First-principles data

r2SCAN gives RuFe<sub>4</sub>Ta [F-43m, cubic] a volume magnetization μ<sub>0M</sub> of 1.64 T and a Fermi-level spin polarization of -37 %. r2SCAN predicts that Sr2ZrIrO6 [I4/m, tetragonal] has a volume magnetization μ<sub>0M</sub> of 0.089 T and a Fermi-level spin polarization of -100 %. r²SCAN+rVV10 gives PaHgK<sub>2</sub>I<sub>6</sub> [R3, rhombohedral] a volume magnetization μ<sub>0M</sub> of 0.024 T. r²SCAN+rVV10 predicts that Np<sub>3</sub>PbCs<sub>3</sub>S<sub>8</sub> [R-3m, rhombohedral] has a volume magnetization μ<sub>0M</sub> of 0.25 T and a Fermi-level spin polarization of 100 %. r2SCAN predicts that WTa<sub>3</sub>K<sub>2</sub>O<sub>12</sub> [R-3m, rhombohedral] has a volume magnetization μ<sub>0M</sub> of 0.041 T and a Fermi-level spin polarization of -98 %. r²SCAN+rVV10 predicts that 3R-NbSe2 [R3m] has a volume magnetization μ<sub>0M</sub> of 0.15 T and a Fermi-level spin polarization of -70 %. r²SCAN+U predicts that Pu<sub>2</sub>Cs<sub>2</sub>F<sub>7</sub> [Cmmm, orthorhombic] has a volume magnetization μ<sub>0M</sub> of 0.54 T and a Fermi-level spin polarization of 97 %. r2SCAN predicts that Au<sub>2</sub>Sc<sub>5</sub> [Ibam, orthorhombic] has a volume magnetization μ<sub>0M</sub> of 0.079 T and a Fermi-level spin polarization of 74 %. r²SCAN+rVV10 gives Sb<sub>3</sub>Br<sub>2</sub>F<sub>16</sub> [C2/c, monoclinic] a volume magnetization μ<sub>0M</sub> of 0.035 T. r2SCAN predicts that Ba2Eu2O8PtZn [Pnma] has a volume magnetization μ<sub>0M</sub> of 0.70 T. r2SCAN predicts that Sn<sub>2</sub>ZnZr<sub>8</sub> [C2/m, monoclinic] has a volume magnetization μ<sub>0M</sub> of 0.045 T and a Fermi-level spin polarization of 8 %. r2SCAN gives AmFr<sub>3</sub>F<sub>8</sub> [I4/mmm, tetragonal] a volume magnetization μ<sub>0M</sub> of 0.17 T.